Computed values

BaZn3V2O8(OH)2 (R-3m, #166), zinc vacancy; r²SCAN with HSE06 band edges (remark: By its imaginary polar vibration the perfect crystal would distort at 0 K, and these numbers are for the undistorted form); unpaired electrons (charge +2) 0.00; unpaired electrons (charge +1) 1; unpaired electrons (charge 0) 0.00; unpaired electrons (charge -2) 0.00
MgCdO2 (R-3m, #166), magnesium vacancy; r²SCAN with HSE06 band edges; unpaired electrons (charge +2) 0.00; unpaired electrons (charge -1) 1; unpaired electrons (charge -2) 0.00